Computed values

Ca4GdO(BO3)3 (space group Cm) | r²SCAN and HSE06 (remark: signs depend on the cell's orientation) | piezoelectric stress coefficient e11 0.27 C/m² | piezoelectric stress coefficient e12 0.46 C/m² | piezoelectric stress coefficient e13 -0.17 C/m² | piezoelectric stress coefficient e15 0.26 C/m² | piezoelectric stress coefficient e24 0.28 C/m² | piezoelectric stress coefficient e26 0.67 C/m²